Calculated properties

| Crystal | Space group | Case | Theory | Remark | Result |
|---|---|---|---|---|---|
| cadmium zinc selenide CdZn3Se4 | Amm2, No. 38 | zinc-site vacancy (V_Zn), Wyckoff position 2a (0, 0, 0.5) | r2SCAN+rVV10 with HSE06 band edges | further charges may be stable | PL band width W(300 K) for electron capture by the -1 state 0.34 eV |
| anatase TiO2 | I4_1/amd, No. 141 | Ga_i migration, 3+ charge state | r2SCAN | - | migration barrier in all three dimensions 0.87 eV |
| aluminum hafnium oxide Al2HfO5 | Cmcm, No. 63 | - | r2SCAN | - | ε_∞ 3.34; refr. index 1.83; linear birefringence 0.073; sub-bandgap reflectance 0.086; electronic part of the polarisability (α_el) 9.24 Å³ per formula unit; maximum polar-mode LO frequency ω_LO 932 cm^-1 |
| Ba1 Mg1 O8 Si2 Sr2 | P-3m1, No. 164 | oxygen-site vacancy (V_O), atomic position 6i: 0.18, 0.82, 0.68 | HSE06 | further charges may be stable | ε(0/+2) − E_v 3.44 eV; E_c − ε(0/+2) 3.22 eV; ε(−2/0) − E_v 6.30 eV; E_c − ε(−2/0) 0.36 eV |